Calculated properties

When Zr6Sn2P in P-62m is calculated with DFT-r2SCAN, the unscreened plasma energy of the conduction electrons is 2.25 eV, the minimum unscreened ħω_p over polarizations is 1.47 eV, the energy of the lowest plasmon mode is 16.66 eV, the plasmonic figure of merit −ε′/ε″ at 633 nm is 0.24, the fraction of incident sunlight absorbed by an opaque specimen is 45 % and the visible transmittance T_vis at a film thickness of 10 nm is 31 %.
We ran r²SCAN+rVV10 on C7H3Br2NO in P-1 and found that its distance to the convex hull is 332 meV per atom, its cohesive energy (E_coh) is 5.13 eV/atom and its density is 2.45 g/cm³.
When CaCoOS in Cmc2_1 is calculated with PBEsol+U, the net magnetization is 0.00 μ_B/atom.
We ran DFT-r2SCAN on Sc3Cu3Ge2Si in P-62m (remark: metallic, and in good metals electrons carry most of the heat) and found that its K/μ is 1.46, its P-wave velocity V_P is 6.19 km s⁻¹, its transverse sound velocity is 3.70 km s⁻¹, its average elastic wave velocity v_m is 4.10 km s⁻¹, its Debye temperature T_D is 486 K and its amorphous limit of the lattice thermal conductivity is 1.2 W/(m K).
When Mg3In2Se6 in R3 is calculated with r²SCAN + SOC, the thermopower of the undoped material at 900 K assuming DOS-proportional scattering is -828 μV/K.
We ran DFT-r2SCAN on Rh3Sn2Sb2 in P2_1/c and found that its Fermi-level density of states is 0.44 per eV per atom.
We ran r²SCAN with HSE06 band edges on interstitial H in InTa(PO4)2(SO4) in Cc (in the growth that favours it most) and found that its formation energy (E_F = E_g/2) is 0.08 eV.
When Y4Ga2Ge5 in P2/m is calculated with DFT-r2SCAN, the elastic stiffness C44 is 62.1 GPa, the elastic stiffness C55 is 52.3 GPa, the elastic stiffness C66 is 66.9 GPa, the elastic stiffness C15 is 2.8 GPa, the elastic stiffness C25 is -2.7 GPa and the elastic stiffness C35 is 1.5 GPa.